First-principles data

Formula & Space group & Functional & Remark & Result \\
\hline
Zr$_4$CAs$_4$ & I4/mmm, tetragonal & PBEsol & - & volume of the conventional unit cell (18 atoms) 464.0 Å³ \\
Cd$_7$PdCl$_{12}$F$_6$ & P312, trigonal & HSE06+D3 & - & volume of the conventional unit cell (Z = 1) 537.7 Å³ \\
BaSrLaRuO$_6$ & R3, rhombohedral & MACE-MPA-0 (machine-learned potential) & not the ground state & volume of the conventional unit cell (hexagonal axes, Z = 3) 470.2 Å³; volume per atom 15.67 Å³ \\
Ru$_2$HfGe$_2$ & I4/mmm, tetragonal & r²SCAN & - & volume of the conventional unit cell (10 atoms) 164.2 Å³ \\
Ba5BiAsO2 & Cm & HSE06 & - & volume of the conventional unit cell (18 atoms) 596.2 Å³ \\
In(OH)$_2$F & Cc, monoclinic & r²SCAN+rVV10 & - & volume of the conventional unit cell (24 atoms) 246.0 Å³ \\
Na$_2$ZrS$_3$ & Imm2, orthorhombic & rev-vdW-DF2 & - & volume of the conventional unit cell 249.7 Å³; number of atoms in the cell 12 \\
LaNiGeSi & Cmcm, orthorhombic & r²SCAN & - & volume of the conventional unit cell 297.3 Å³; number of formula units Z 4; volume per atom 18.58 Å³ \\
MgHg$_2$ZnSe$_4$ & Pmm2, orthorhombic & PBEsol & - & volume of the conventional unit cell 212.3 Å³; number of formula units Z 1 \\
CsNaPbO$_3$ & C2/c, monoclinic & r²SCAN+rVV10 & - & volume of the conventional unit cell (24 atoms) 431.3 Å³ \\
CdZn$_6$O$_7$ & R3m, rhombohedral & r²SCAN & - & volume of the conventional unit cell (hexagonal axes, Z = 3) 518.7 Å³ \\
cubic antiperovskite Cu$_3$PdN & - & BLYP & - & volume of the conventional unit cell (5 atoms) 61.79 Å³ \\
Zr$_3$TaOs$_3$Si$_2$ & P$\bar{6}$2m, hexagonal & r²SCAN & - & volume of the conventional unit cell (Z = 1) 152.8 Å³ \\
La2ScIr4Ga3 & P-4m2 & r²SCAN & - & volume of the conventional unit cell (Z = 1) 195.3 Å³; volume per atom 19.53 Å³ \\
CuZrF$_6$ & C2/m, monoclinic & r²SCAN & - & volume of the conventional unit cell (16 atoms) 253.4 Å³; volume per atom 15.84 Å³ \\
A15 Nb$_3$Ir & - & r²SCAN & - & volume of the conventional unit cell (8 atoms) 136.4 Å³ \\
Ag$_2$FeO$_3$ & Cmc2$_1$, orthorhombic & r²SCAN & - & volume of the conventional unit cell (Z = 4) 337.9 Å³ \\
Ba2SrCaSe4 & Cmmm & SCAN+rVV10 & - & volume of the conventional unit cell 520.1 Å³; number of formula units Z 2 \\
SrPbGeSe4 & Ama2 & r²SCAN & - & volume of the conventional unit cell (28 atoms) 819.3 Å³ \\
Sr$_2$Ag$_4$Si$_3$ & I$\bar{4}$m2, tetragonal & PET-OMat-S (machine-learned potential) & - & volume of the conventional unit cell (18 atoms) 407.3 Å³ \\
Ga2PSb & P-4m2 & r²SCAN & - & volume of the conventional unit cell (4 atoms) 97.17 Å³ \\
Rb$_2$CdZn$_5$O$_7$ & Pmn2$_1$, orthorhombic & r²SCAN+rVV10 & - & volume of the conventional unit cell (30 atoms) 413.4 Å³; volume per atom 13.78 Å³ \\
LiTaN$_2$ & R$\bar{3}$m, rhombohedral & r²SCAN & - & volume of the conventional unit cell (hexagonal axes) 149.9 Å³; number of formula units Z 3 \\
Nb$_6$Si$_5$ & Ibam, orthorhombic & r²SCAN & - & volume of the conventional unit cell (44 atoms) 691.2 Å³ \\